Computed values

When Hf$_2$MoAg (Fm$\bar{3}$m) is calculated with SCAN, the unit cell volume (Z = 4) is 292.6 Å³ and the volume per atom is 18.29 Å³.
We ran PET-MAD-S 1.6 (machine-learned potential) on AgCu2Br4 (P-42m) and found that its cell volume V is 189.7 Å³ and its number of atoms in the cell is 7.